First-principles data

- CaNiGa5 (P4/mmm): r2SCAN meta-GGA absolute value of eQV_zz/h at the nickel nucleus 5.42 MHz, max. NQR freq. (Ni) 2.71 MHz
- NiH6I2 (C2/m): r2SCAN+rVV10 absolute value of eQV_zz/h at the iodine nucleus 849 MHz, max. NQR freq. (I) 254 MHz
- monoclinic RbK₂CeBr₆ (P2₁/c): r2SCAN+U absolute value of eQV_zz/h at the potassium nucleus 1.61 MHz, max. NQR freq. (K) 0.859 MHz
- Sr2Pt3Cu (R-3m): r2SCAN meta-GGA absolute value of eQV_zz/h at the copper nucleus 27.8 MHz, max. NQR freq. (Cu) 13.9 MHz
- Cs$_{3}$RuOF$_{5}$ (I4mm): r2SCAN meta-GGA absolute value of eQV_zz/h at the oxygen nucleus 2.65 MHz, max. NQR freq. (O) 0.795 MHz
- NaSr3FeO6 (R-3c): r2SCAN+U absolute value of eQV_zz/h at the oxygen nucleus 6.83 MHz, max. NQR freq. (O) 2.05 MHz
- C26H39Cl2DyN2O4 (C2): r2SCAN+rVV10 absolute value of eQV_zz/h at the chlorine nucleus 3.75 MHz, max. NQR freq. (Cl) 1.88 MHz
- Mg$_{2}$Pt$_{3}$CuSi$_{4}$ (P$\bar{4}$m2): r2SCAN meta-GGA absolute value of eQV_zz/h at the copper nucleus 9.84 MHz, max. NQR freq. (Cu) 4.92 MHz
- C19H12BrN (P-1): r2SCAN+rVV10 absolute value of eQV_zz/h at the bromine nucleus 542 MHz, max. NQR freq. (Br) 271 MHz
- RbKRhF$_{6}$ (P3m1): r2SCAN meta-GGA absolute value of eQV_zz/h at the potassium nucleus 0.198 MHz, max. NQR freq. (K) 0.099 MHz, V$_{zz}$(Rh) 22.5 ×10²¹ V/m², η$_{Q}$(Rh) 0.00
- Ti2NbIn (Cmcm): r2SCAN meta-GGA absolute value of eQV_zz/h at the niobium nucleus 18.7 MHz, max. NQR freq. (Nb) 3.07 MHz, V$_{zz}$(In) 2.59 ×10²¹ V/m², η$_{Q}$(In) 0.37, absolute value of eQV_zz/h at the indium nucleus 48.3 MHz, max. NQR freq. (In) 7.96 MHz
- Pt$_{5}$Cu$_{2}$Ge (Pbam): r2SCAN meta-GGA absolute value of eQV_zz/h at the germanium nucleus 32.4 MHz, max. NQR freq. (Ge) 5.34 MHz
- ZrTaVO$_{6}$ (P4$_{2}$nm): r2SCAN+U absolute value of eQV_zz/h at the tantalum nucleus 1057 MHz, max. NQR freq. (Ta) 209 MHz, V$_{zz}$(V) -8.07 ×10²¹ V/m², η$_{Q}$(V) 0.02, absolute value of eQV_zz/h at the vanadium nucleus 10.2 MHz, max. NQR freq. (V) 2.17 MHz
- BaAl(BO3)F2 (P63/m): r2SCAN meta-GGA absolute value of eQV_zz/h at the aluminum nucleus 5.50 MHz, max. NQR freq. (Al) 1.65 MHz, V$_{zz}$(B) 2.56 ×10²¹ V/m², η$_{Q}$(B) 0.00, absolute value of eQV_zz/h at the boron nucleus 2.51 MHz, max. NQR freq. (B) 1.26 MHz
- Na2SrPuBr8 (P2/m): r2SCAN+U absolute value of eQV_zz/h at the strontium nucleus 56.9 MHz, max. NQR freq. (Sr) 9.23 MHz
- Pt$_{3}$Zn$_{3}$Ga (R$\bar{3}$m): r2SCAN meta-GGA absolute value of eQV_zz/h at the gallium nucleus 34.6 MHz, max. NQR freq. (Ga) 17.3 MHz
- LaMg$_{2}$Pd$_{2}$Ga$_{2}$ (R$\bar{3}$m): r2SCAN meta-GGA absolute value of eQV_zz/h at the magnesium nucleus 0.503 MHz, max. NQR freq. (Mg) 0.151 MHz, V$_{zz}$(Pd) 9.90 ×10²¹ V/m², η$_{Q}$(Pd) 0.00, absolute value of eQV_zz/h at the palladium nucleus 158 MHz, max. NQR freq. (Pd) 47.4 MHz
- RbCoTeO6 (P312): r2SCAN+U absolute value of eQV_zz/h at the oxygen nucleus 6.50 MHz, max. NQR freq. (O) 1.75 MHz
- Co$_{2}$Pd$_{6}$Cu (P$\bar{6}$m2): r2SCAN meta-GGA absolute value of eQV_zz/h at the copper nucleus 8.29 MHz, max. NQR freq. (Cu) 4.14 MHz
- CuSbOS (Pbcm): r2SCAN meta-GGA absolute value of eQV_zz/h at the oxygen nucleus 5.10 MHz, max. NQR freq. (O) 1.43 MHz
- CaTiSb(PO4)3 (R3c): r2SCAN meta-GGA absolute value of eQV_zz/h at the titanium nucleus 4.52 MHz, max. NQR freq. (Ti) 0.969 MHz, V$_{zz}$(Sb) -40.1 ×10²¹ V/m², η$_{Q}$(Sb) 0.00, absolute value of eQV_zz/h at the antimony nucleus 527 MHz, max. NQR freq. (Sb) 158 MHz
- Ac$_{2}$UAs$_{2}$N$_{2}$ (C2/m): r2SCAN meta-GGA absolute value of eQV_zz/h at the arsenic nucleus 13.7 MHz, max. NQR freq. (As) 7.54 MHz, V$_{zz}$(N) -0.92 ×10²¹ V/m², η$_{Q}$(N) 0.48, absolute value of eQV_zz/h at the nitrogen nucleus 0.452 MHz, max. NQR freq. (N) 0.393 MHz
- Ba$_{2}$NiAu$_{6}$Ge (R$\bar{3}$m): r2SCAN meta-GGA absolute value of eQV_zz/h at the nickel nucleus 3.58 MHz, max. NQR freq. (Ni) 1.79 MHz, V$_{zz}$(Ge) 4.48 ×10²¹ V/m², η$_{Q}$(Ge) 0.00, absolute value of eQV_zz/h at the germanium nucleus 21.2 MHz, max. NQR freq. (Ge) 3.54 MHz
- C6H8Cl2N4S2 (P21/c): r2SCAN+rVV10 absolute value of eQV_zz/h at the chlorine nucleus 4.36 MHz, max. NQR freq. (Cl) 2.26 MHz
- Mg7In2Ga2 (C2/m): r2SCAN meta-GGA absolute value of eQV_zz/h at the gallium nucleus 23.9 MHz, max. NQR freq. (Ga) 13.5 MHz
- C16H15ClN2O2S (P-1): r2SCAN+rVV10 absolute value of eQV_zz/h at the chlorine nucleus 69.5 MHz, max. NQR freq. (Cl) 34.8 MHz
- C$_{16}$H$_{13}$BrFN$_{3}$O$_{2}$S (P$\bar{1}$): r2SCAN+rVV10 absolute value of eQV_zz/h at the bromine nucleus 544 MHz, max. NQR freq. (Br) 272 MHz, V$_{zz}$(F) 27.0 ×10²¹ V/m², η$_{Q}$(F) 0.18
- Hf$_{2}$MoPd (P4/mmm): r2SCAN meta-GGA absolute value of eQV_zz/h at the molybdenum nucleus 4.96 MHz, max. NQR freq. (Mo) 1.49 MHz, V$_{zz}$(Pd) -9.85 ×10²¹ V/m², η$_{Q}$(Pd) 0.00, absolute value of eQV_zz/h at the palladium nucleus 157 MHz, max. NQR freq. (Pd) 47.1 MHz
- MgPd$_{4}$ (I4/m): r2SCAN meta-GGA absolute value of eQV_zz/h at the palladium nucleus 28.8 MHz, max. NQR freq. (Pd) 8.48 MHz
- BaMg2IrAl (P4/mmm): r2SCAN meta-GGA absolute value of eQV_zz/h at the magnesium nucleus 23.6 MHz, max. NQR freq. (Mg) 7.02 MHz, V$_{zz}$(Al) -7.19 ×10²¹ V/m², η$_{Q}$(Al) 0.00, absolute value of eQV_zz/h at the aluminum nucleus 25.5 MHz, max. NQR freq. (Al) 7.64 MHz
- Mg$_{2}$PtZn (Pmmn): r2SCAN meta-GGA absolute value of eQV_zz/h at the zinc nucleus 6.34 MHz, max. NQR freq. (Zn) 1.86 MHz
- TaNb$_{2}$C$_{2}$ (Immm): r2SCAN meta-GGA absolute value of eQV_zz/h at the niobium nucleus 31.6 MHz, max. NQR freq. (Nb) 5.21 MHz, V$_{zz}$(C) 0.43 ×10²¹ V/m², η$_{Q}$(C) 0.35